Formula & Space group & Functional & Result \\
\hline
Ba2Pt2Al3 & C2/m & DFT-PBEsol & cell volume (Z = 2) 326.5 Å³ \\
F6 K1 Lu1 Rb2 & P2_1/c & DFT-HSE06 & cell volume 399.0 Å³; number of atoms in the cell 20; volume per atom 19.95 Å³ \\
Co3 O12 Ru1 Sr4 & P2/m & r2SCAN+U & cell volume (Z = 1) 235.8 Å³ \\
hcp Ag & P63/mmc & DFT (LDA) & cell volume 32.16 Å³; number of atoms in the cell 2 \\
Cu1 K1 Te1 & P6_3/mmc & DFT-r2SCAN & cell volume 171.6 Å³; number of atoms in the cell 6 \\
Ag1 F6 Li3 & R3 & DFT-r2SCAN & cell volume (hexagonal axes, 30 atoms) 312.3 Å³ \\
F3 O3 Ta1 Zr1 & Pnma & DFT-r2SCAN & cell volume 515.2 Å³; number of formula units Z 4; volume per atom 16.10 Å³ \\
Au2 C3 S3 & P-1 & DFT-PBEsol & cell volume (16 atoms) 277.0 Å³ \\